## LiCa3Al6O12 [R3m]
r²SCAN, quasi-harmonic to first order, at constant pressure, with the electrons' part, if any results
r2SCAN isobaric heat capacity at 300 K: 381 J/(mol K)

## NbCu3 [Cmcm]
r²SCAN, quasi-harmonic to first order, at constant pressure, with the electrons' part, if any results
r2SCAN isobaric heat capacity at 300 K: 97.2 J/(mol K)

## Y6IrO12 [R-3]
r²SCAN, quasi-harmonic to first order, at constant pressure, with the electrons' part, if any results
r2SCAN isobaric heat capacity at 300 K: 380 J/(mol K)

## Y5Th3B20 [P1]
r²SCAN, quasi-harmonic to first order, at constant pressure, with the electrons' part, if any results
r2SCAN isobaric heat capacity at 300 K: 465 J/(mol K)

## Cs2Li2TiO4 [P-1]
r²SCAN, quasi-harmonic to first order, at constant pressure, with the electrons' part, if any results
r2SCAN isobaric heat capacity at 300 K: 183.6 J/(mol K)

## ZrV(BO3)2 [R-3]
r²SCAN, quasi-harmonic to first order, at constant pressure, with the electrons' part, if any results
r2SCAN isobaric heat capacity at 300 K: 159 J/(mol K)

## L12 YIn3
r²SCAN+rVV10, quasi-harmonic to first order, at constant pressure, with the electrons' part, if any results
r2SCAN isobaric heat capacity at 300 K: 101.6 J/(mol K)

## Mn3Co20B6 [Fm-3m]
r²SCAN, quasi-harmonic to first order, at constant pressure, with the electrons' part, if any results
r2SCAN isobaric heat capacity at 300 K: 652 J/(mol K)

## NiAs-type manganese(II) selenide (MnSe) [P6_3/mmc]
r²SCAN, quasi-harmonic to first order, at constant pressure, with the electrons' part, if any results
r2SCAN isobaric heat capacity at 300 K: 49.2 J/(mol K)
experiment: MnSe (Fm-3m): heat capacity = 51.3 J/(mol K) (298 K)

## LiBiSe2 [P-3m1]
r²SCAN+rVV10, quasi-harmonic to first order, at constant pressure, with the electrons' part, if any results
r2SCAN isobaric heat capacity at 300 K: 101.6 J/(mol K)

## Sc5Pd2Ga5 [Immm]
r²SCAN, quasi-harmonic to first order, at constant pressure, with the electrons' part, if any results
r2SCAN isobaric heat capacity at 300 K: 295 J/(mol K)

## B2 iron rhodium (FeRh)
r²SCAN, quasi-harmonic to first order, at constant pressure, with the electrons' part, if any results
r2SCAN isobaric heat capacity at 300 K: 48.4 J/(mol K)

## CsB2C12 [P6/m]
r²SCAN, quasi-harmonic to first order, at constant pressure, with the electrons' part, if any results
r2SCAN isobaric heat capacity at 300 K: 156 J/(mol K)

## V5B6 [Cmmm]
r²SCAN, quasi-harmonic to first order, at constant pressure, with the electrons' part, if any results
r2SCAN isobaric heat capacity at 300 K: 180 J/(mol K)

## Nd2Zn6SnGe2 [Amm2]
r²SCAN, quasi-harmonic to first order, at constant pressure, with the electrons' part, if any results
r2SCAN isobaric heat capacity at 300 K: 275 J/(mol K)

## Cu6SnSb [P-6m2]
r²SCAN, quasi-harmonic to first order, at constant pressure, with the electrons' part, if any results
r2SCAN isobaric heat capacity at 300 K: 204.0 J/(mol K)

## tetragonal WSi2 [I4/mmm]
r²SCAN, quasi-harmonic to first order, at constant pressure, with the electrons' part, if any results
r2SCAN isobaric heat capacity at 300 K: 64.5 J/(mol K)
experiment: heat capacity = 64.27 J/(mol K) (298.15 K)

## CaRh5As2 [Immm]
r²SCAN, quasi-harmonic to first order, at constant pressure, with the electrons' part, if any results
r2SCAN isobaric heat capacity at 300 K: 196.0 J/(mol K)

## zirconium germanate (ZrGeO4) [I4_1/a]
r²SCAN, quasi-harmonic to first order, at constant pressure, with the electrons' part, if any results
r2SCAN isobaric heat capacity at 300 K: 108.0 J/(mol K)

## KErO2 [R-3m]
r²SCAN, quasi-harmonic to first order, at constant pressure, with the electrons' part, if any results
r2SCAN isobaric heat capacity at 300 K: 87.2 J/(mol K)

## ziesite (copper(II) pyrovanadate) (Cu2V2O7)
r²SCAN, quasi-harmonic to first order, at constant pressure, with the electrons' part, if any results
r2SCAN isobaric heat capacity at 300 K: 204 J/(mol K)

## yttrium dialuminide (YAl2) [Fd-3m]
r²SCAN, quasi-harmonic to first order, at constant pressure, with the electrons' part, if any results
r2SCAN isobaric heat capacity at 300 K: 70.2 J/(mol K)

## ScMg2Al [P4mm]
r²SCAN, quasi-harmonic to first order, at constant pressure, with the electrons' part, if any results
r2SCAN isobaric heat capacity at 300 K: 95.6 J/(mol K)

## EuZnIn [Pnma]
r²SCAN, quasi-harmonic to first order, at constant pressure, with the electrons' part, if any results
r2SCAN isobaric heat capacity at 300 K: 77.1 J/(mol K)

## Ti2In2N [R-3m]
r²SCAN, quasi-harmonic to first order, at constant pressure, with the electrons' part, if any results
r2SCAN isobaric heat capacity at 300 K: 112.0 J/(mol K)

## Zn2CoTa2O8 [C2/c]
r²SCAN, quasi-harmonic to first order, at constant pressure, with the electrons' part, if any results
r2SCAN isobaric heat capacity at 300 K: 250 J/(mol K)

## ZrTaC2 [R-3m]
r²SCAN, quasi-harmonic to first order, at constant pressure, with the electrons' part, if any results
r2SCAN isobaric heat capacity at 300 K: 76.4 J/(mol K)

## pyrite-type SiN2
r²SCAN, quasi-harmonic to first order, at constant pressure, with the electrons' part, if any results
r2SCAN isobaric heat capacity at 300 K: 35.4 J/(mol K)

## MgNiP [Pnma]
r²SCAN, quasi-harmonic to first order, at constant pressure, with the electrons' part, if any results
r2SCAN isobaric heat capacity at 300 K: 70.2 J/(mol K)

## rock-salt CaO [Fm-3m]
r²SCAN, quasi-harmonic to first order, at constant pressure, with the electrons' part, if any results
r2SCAN isobaric heat capacity at 300 K: 42.8 J/(mol K)
experiment: heat capacity = 42.18 J/(mol K) (300 K)

## LaMg2P2 [P-3m1]
r²SCAN, quasi-harmonic to first order, at constant pressure, with the electrons' part, if any results
r2SCAN isobaric heat capacity at 300 K: 115.5 J/(mol K)

## BeB2O4 [R-3]
r²SCAN, quasi-harmonic to first order, at constant pressure, with the electrons' part, if any results
r2SCAN isobaric heat capacity at 300 K: 80.5 J/(mol K)